Simulation summary

With r2SCAN, we obtain for hexagonal Cd1 Ga1 Sm1 (P6̄2m) a plasma frequency ω_p of 1.52 eV, a root mean square (RMS) electron velocity on the Fermi surface of 4.04 ×10⁵ m/s, a ρ_0λ product of 91.0 ×10⁻¹⁶ Ω m², a smallest intraband plasma frequency of 1.09 eV, a maximum plasma energy ħω_p of 2.14 eV and an electrical resistivity times electron mean free path (ρ·λ) for transport along the best axis of 48.9 ×10⁻¹⁶ Ω m².

Calculations on hexagonal Mo3 Te3 Tl1 (P6₃/m) with r²SCAN + SOC (remark: The undoped crystal's own electrons and holes change the coefficient by 10 μV/K or more up to 10²⁰ per cm³ at 300 K, up to 10²⁰ at 600 K and up to 10²⁰ at 900 K, and the second set's often at heavier doping and lower temperature too. Those values, of which some even have their sign reversed, hang on the overlap, and on giving electrons and holes the same relaxation time. r2SCAN can close a real gap. HSE06 gives these bands no gap) yield a σ_a/τ (undoped, 300 K) of 1.2 ×10¹⁸ per Ω m s, a σ_a/τ (undoped, 600 K) of 1.3 ×10¹⁸ per Ω m s, a σ_a/τ (undoped, 900 K) of 1.3 ×10¹⁸ per Ω m s, an undoped electrical conductivity over relaxation time along the c axis at 300 K of 120 ×10¹⁸ per Ω m s, an undoped electrical conductivity over relaxation time along the c axis at 600 K of 130 ×10¹⁸ per Ω m s and an undoped electrical conductivity over relaxation time along the c axis at 900 K of 140 ×10¹⁸ per Ω m s.

With r2SCAN, we obtain for rhombohedral Ag3 Ca1 (R3̄m) an average Bader charge of Ca of 1.40 e and an average Bader charge of Ag of -0.47 e.

With r2SCAN, we obtain for La3YSn12 (P4/mmm) an E_f of -0.5 eV per atom.

Calculations on tetragonal Ir1 O16 Rh3 Sr8 (I4̄) with r2SCAN yield a μ_0M of 0.12 T and a DOS spin polarization at E_F of -100 %.

Calculations on cubic Au6 Ba12 Zn1 (Im3̄) with r2SCAN yield a Zn magnetic moment of 0.51 μB.

Calculations on famatinite (Cu₃SbS₄) ((100) in-plane biaxial strain of +0.8%) with r2SCAN yield a min. optical phonon freq. at Γ (imag. as negative) of 73.39 cm^-1.

With r²SCAN+U + SOC, we obtain for free holes in trigonal Co1 In1 O6 Te1 (P312) a maximum power factor divided by relaxation time at 300 K of 19 ×10¹⁰ W/(m K² s), a maximum power factor divided by relaxation time at 600 K of 32 ×10¹⁰ W/(m K² s) and a maximum power factor divided by relaxation time at 900 K of 34 ×10¹⁰ W/(m K² s).

With r2SCAN, we obtain for ScZr2In3 (Cmmm) a V/N of 22 Å³/atom.

Calculations on cubic Br6 Mn1 Ni1 Rb2 (Fm3̄m) with r²SCAN+U+rVV10 yield a magnetic moment per atom of 0.3 μB per atom.

With r2SCAN, we obtain for the Mössbauer hyperfine parameters of 193Ir in half-Heusler HfIrBi an isomer shift (IS) at the Ir site relative to Ir metal of 0.37 mm/s and an Ir quadrupole splitting of 0.00 mm/s.

With r²SCAN+U, we obtain for rhombohedral Cr1 In1 O6 Sr3 (R3̄c) (temp. 300 K) a frequency at 50% cumulative lattice thermal conductivity for 100 nm grains of 84 cm^-1 and a frequency at 90% cumulative lattice thermal conductivity for 100 nm grains of 204 cm^-1.

Calculations on monoclinic As1 La3 O1 Sb1 (P2₁/m) with r²SCAN+rVV10 yield a magnetic moment per atom of 0.0 μB per atom.

With r²SCAN+rVV10 with HSE06 band edges, we obtain for a Bi antisite on the N site in antiperovskite Sr₃BiN (at the defect's most favorable μ limit) a defect formation energy E^f for a mid-gap Fermi level of 4.03 eV.

Calculations on Na3SbTe4 (C2/m) (on the lattice of Ag3SbTe4) with HSE06 yield a DOS within ~0.2 eV of E_F of 0.539 states/eV per atom.

Calculations on NiRu2Ir3 (C2/m) with r2SCAN yield a colour parameter L* of 90, an a* coordinate in CIELAB color space of 0.00, a color parameter b* of 2 and a C* (CIELAB color) of 2.